We ran r2SCAN on WAl6Ge (space group Pm-3, cubic) and found that its electrons per atom (filled shells, W 5d) is 5.5, its band centre from the Fermi level (filled shells, W 5d) is -1.91 eV, its electrons per atom (filled shells, Al 3p) is 2.0, its band centre from the Fermi level (filled shells, Al 3p) is -4.27 eV, its electrons per atom (filled shells, Ge 4s) is 1.4 and its band centre from the Fermi level (filled shells, Ge 4s) is -8.05 eV.

When Ba4SrAg2 (space group P21/m) is calculated with r2SCAN, the electrons per atom (filled shells, Ba 5p) is 6.0, the band centre from the Fermi level (filled shells, Ba 5p) is -14.66 eV, the electrons per atom (filled shells, Ag 4d) is 9.9 and the band centre from the Fermi level (filled shells, Ag 4d) is -4.95 eV.

We ran r2SCAN on Ba8Bi4Zr3O24 (space group I4/mmm) and found that its electrons per atom (filled shells, Ba 5p) is 5.9, its band centre from the valence band top (filled shells, Ba 5p) is -10.50 eV, its electrons per atom (filled shells, Bi 6s) is 0.9, its band centre from the valence band top (filled shells, Bi 6s) is -8.34 eV, its electrons per atom (filled shells, Bi 6p) is 1.1 and its band centre from the valence band top (filled shells, Bi 6p) is -3.80 eV.

We ran r2SCAN on PbMgZnF6 (space group P-31c) and found that its electrons per atom (filled shells, F 2p) is 5.8 and its band centre from the valence band top (filled shells, F 2p) is -3.02 eV.